Simulation summary

Within r²SCAN, PdPtS₄ [Fdd2, No. 43] is found to have a unit-cell volume of 853.3 Å³ and a number of atoms in the cell of 48.
Within HSE06+D3, CuBr2 [C2/m] is found to have a volume of the unit cell (6 atoms) of 146.8 Å³.